DFT results

Compound & Space group & Functional & Result \\
\hline
Na5AuO4 & C2/m, no. 12 & r²SCAN & electron mass (at 2° from [101]) 0.64 m_e; electron mass (along b) 1.3 m_e; electron mass (at 2° from [10−1]) 5.5 m_e \\
CoFeCrO4 & P41, no. 76 & r2SCAN+U & electron mass (in the ab plane) 13 m_e; electron mass (along c) 17 m_e \\
Ba2NpO5 & C2/c, no. 15 & r²SCAN & electron mass (along c) 1.7 m_e; electron mass (along b) 11 m_e \\
Y6MgSn2S14 & P3, no. 143 & r²SCAN & electron mass (in the ab plane) 4.3 m_e; electron mass (along c) 0.57 m_e \\
BaSrGeS4 & P21/m, no. 11 & r2SCAN+rVV10 & electron mass (along b) 0.62 m_e; electron mass (at 4° from c) 1.5 m_e; electron mass (at 4° from the normal to the bc plane) 3.0 m_e \\
Ca3FeRhO6 & R-3c, no. 167 & r2SCAN+U & electron mass (in the ab plane) 16 m_e; electron mass (along c) 36 m_e \\
K2Pb2Te2S & C2/m, no. 12 & r2SCAN+rVV10 & electron mass (at 13° from c) 0.18 m_e; electron mass (at 13° from the normal to the bc plane) 1.0 m_e; electron mass (along b) 2.8 m_e \\
Sc11Nb3O24 & P1, no. 1 & r²SCAN & electron mass (along a) 5.7 m_e; electron mass (at 4° from the normal to the ac plane) 22 m_e \\
C14H10FNO2 & P-1, no. 2 & r2SCAN+rVV10 & electron mass (at 3° from [110]) 0.99 m_e; electron mass (at 11° from [1−10]) 3.5 m_e \\
Ag2Mn(BO3)2 & R-3 & r2SCAN+U & electron mass (in the ab plane) 4.5 m_e \\
SnSb4Se7 & P21/m, no. 11 & r2SCAN+rVV10 & electron mass (along b) 0.14 m_e; electron mass (at 21° from [10−1]) 0.47 m_e; electron mass (at 7° from [101]) 1.2 m_e \\
C11H12ClNO4 & P-1, no. 2 & r2SCAN+rVV10 & electron mass (at 10° from c) 4.5 m_e; electron mass (at 11° from [110]) 12 m_e \\
CaBiTaO5 & Pbca & r²SCAN & electron mass (along c) 0.62 m_e; electron mass (along a) 0.72 m_e; electron mass (along b) 1.1 m_e \\
W3MoTe2Se6 & P-6m2, no. 187 & r2SCAN+rVV10 & electron mass (in the ab plane) 0.51 m_e \\
C14H12N2O & P-1 & r2SCAN+rVV10 & electron mass (at 11° from [10−1]) 3.6 m_e; electron mass (at 11° from [101]) 4.6 m_e; electron mass (at 9° from the normal to the ac plane) 19 m_e \\
RbOH·3H2O & P21/c, no. 14 & r2SCAN+rVV10 & electron mass (at 19° from [101]) 0.49 m_e; electron mass (across that direction) 0.50 m_e \\
BaGePoO6 & P-6c2, no. 188 & r²SCAN & electron mass (in the ab plane) 0.55 m_e; electron mass (along c) 0.96 m_e \\
CsLiMo3O10 & Pnma & r²SCAN & electron mass (along b) 0.82 m_e \\
HgZn2PuO6 & P1 & r²SCAN & electron mass (at 18° from [011]) 4.4 m_e; electron mass (at 8° from [1−11]) 8.7 m_e; electron mass (at 19° from [11−1]) 17 m_e \\
Mg4Mo3O12 & Pnma & r2SCAN+U & electron mass (along a) 4.8 m_e; electron mass (along b) 11 m_e \\
BiCuZrS4 & Imma, no. 74 & r²SCAN & electron mass (along b) 0.31 m_e; electron mass (along a) 0.41 m_e; electron mass (along c) 0.62 m_e \\
Li4DyHo3S8 & R-3m, no. 166 & r²SCAN & electron mass (in the ab plane) 0.46 m_e; electron mass (along c) 0.57 m_e \\
Ca4Nb2O9 & P21/c, no. 14 & r²SCAN & electron mass (at 17° from a) 1.1 m_e; electron mass (along b) 1.9 m_e; electron mass (at 17° from the normal to the ab plane) 2.1 m_e \\
LiB13C2 & Imma, no. 74 & r²SCAN & electron mass (along b) 0.67 m_e; electron mass (along a) 0.75 m_e; electron mass (along c) 2.4 m_e \\